First-principles data

Crystal; Space group; Theory; Result
Bi2F12Mg; P-1; HSE06+D3(BJ); volume of the unit cell (15 atoms) 209.7 Å³
Mo5Pt2Ti; P-4m2; PBEsol; cell volume V (Z = 1) 122.0 Å³
PtS8Sn3; R-3m; PET-OMAD-S (machine-learned potential); "volume of the conventional unit cell (hexagonal axes) 806.9 Å³; number of formula units Z 3; volume per atom 22.41 Å³"
W4S3Te5; Pm; vdW-DF-cx; "cell volume 286.0 Å³; number of atoms in the cell 12"